{"compound": "rhombohedral LaAlO3(0001)/hexagonal BaNiO3(10-10)", "method": "r2SCAN+rVV10", "work of separation per unit area [J/m^2]": 1.06, "shortest nearest-neighbour distance across the interface [angstrom]": 2.59, "interfacial dipole shift [eV]": 1.66}
{"compound": "Fr3Mn2Cl8", "space_group": "C2/m, #12", "method": "DFT-HSE06", "calculated electronic band gap [eV]": 0.0}